DFT results

| Compound | Symmetry | Method | Remark | Result |
|---|---|---|---|---|
| W₄Ir₂PtAg | No. 25 | DFT (r2SCAN) | - | unit cell volume 122.2 Å³; number of atoms in the cell 8; volume per atom 15.27 Å³ |
| Ti₂VC₂N | No. 107 | DFT (r2SCAN) | - | unit cell volume (12 atoms) 114.0 Å³; volume per atom 9.503 Å³ |
| Pb₂Sn₂Se₃Te | No. 38 | r²SCAN+rVV10+SOC | - | cell volume 458.7 Å³; number of formula units Z 2; volume per atom 28.67 Å³ |
| Hf₃As | No. 15 | DFT (r2SCAN) | - | unit-cell volume (Z = 16) 1276 Å³ |
| SrCaSn₂O₆ | No. 148 | DFT (r2SCAN) | - | cell volume V (hexagonal axes) 841.8 Å³; number of atoms in the cell 60; volume per atom 14.03 Å³ |
| LuTe | P4/nmm | OFR2 | - | unit cell volume (Z = 2) 105.0 Å³ |
| La₆SbBi₂As₃ | No. 5 | PET-OMAD-S (machine-learned potential) | - | unit cell volume 769.1 Å³; number of formula units Z 2 |
| Na2LiFeF6 | Fm-3m | hybrid DFT (HSE06) | - | unit-cell volume (40 atoms) 471.6 Å³ |
| KMnCu₂F₇ | No. 12 | PBE+U | - | unit cell volume (22 atoms) 324.9 Å³ |
| PtNi₃Ge₂Si₂ | No. 6 | DFT-PBE | - | unit cell volume (Z = 1) 110.4 Å³ |
| MnTe2 | P-3m1 | DFT (LDA) | doubtful | unit cell volume 68.04 Å³; number of atoms in the cell 3 |
| KCu₄Sb₂ | No. 166 | DFT (r2SCAN) | - | conventional cell volume (hexagonal axes) 433.4 Å³; number of formula units Z 3 |
| Al₃BP₄ | No. 38 | WC | - | unit cell volume 294.3 Å³; number of formula units Z 2 |
| Au₃NbTe₄ | No. 44 | DFT-PBEsol | - | conventional cell volume (32 atoms) 857.1 Å³ |
| WO₃ | No. 113 | MACE-MPA-0 (machine-learned potential) | - | volume of the conventional unit cell (16 atoms) 231.5 Å³ |
| TlTaS₃ | No. 62 | DFT (r2SCAN) | - | volume of the unit cell 475.2 Å³; number of formula units Z 4 |
| Ba₃CaCl₈ | No. 221 | DFT-PBE | - | unit cell volume 379.0 Å³; number of formula units Z 1; volume per atom 31.58 Å³ |
| zinc-blende GaAs | F-43m | CHGNet 0.3.0 (machine-learned potential) | - | unit cell volume 189.5 Å³; number of formula units Z 4 |
| Ga₄Al₃N₄P₃ | No. 8 | PBE+D4 | - | cell volume V 403.7 Å³; number of atoms in the cell 28; volume per atom 14.42 Å³ |
| PdVSe4 | Cm | r²SCAN+rVV10 | - | cell volume V 256.0 Å³; number of formula units Z 2 |
| CdSc₂SeTe₃ | No. 1 | revM06 | - | volume of the conventional unit cell 245.0 Å³; number of atoms in the cell 7 |
| Rb₂CsScF₆ | No. 87 | DFT (LDA) | - | cell volume (Z = 2) 379.2 Å³; volume per atom 18.96 Å³ |
| GeSi3 | R3m | optB88-vdW | - | volume of the unit cell (hexagonal axes) 253.5 Å³; number of atoms in the cell 12; volume per atom 21.12 Å³ |
| NaScAg2Cl6 | R3 | PET-OMAD-S (machine-learned potential) | - | conventional cell volume (hexagonal axes, 30 atoms) 697.8 Å³ |
| ordered Hg₀.₂Zn₀.₈Se | No. 82 | r²SCAN+rVV10 | - | unit cell volume 471.2 Å³; number of atoms in the cell 20 |
| Cs11BaYZr5As12 | P1 | DFT (r2SCAN) | - | unit cell volume 1205 Å³; number of atoms in the cell 30 |
| YSc2AlN4 | Pmmm | DFT (r2SCAN) | - | volume of the conventional unit cell (8 atoms) 92.31 Å³; volume per atom 11.54 Å³ |
| PbSi₃C₄ | No. 156 | LAK | - | unit-cell volume 99.28 Å³; number of formula units Z 1 |
| Mn₂FeCr₃O₈ | No. 166 | r²SCAN+U | - | cell volume (hexagonal axes) 455.7 Å³; number of atoms in the cell 42; volume per atom 10.85 Å³ |
| SrGeF2I2 | R-3m | DFT (LDA) | - | unit-cell volume (hexagonal axes, Z = 3) 443.4 Å³ |
| MnReS₄ | No. 10 | DFT-PBEsol | - | unit cell volume 86.83 Å³; number of atoms in the cell 6; volume per atom 14.47 Å³ |
| Mg₃Ga₄Al₄ | No. 71 | DFT (r2SCAN) | - | unit cell volume 408.3 Å³; number of formula units Z 2; volume per atom 18.56 Å³ |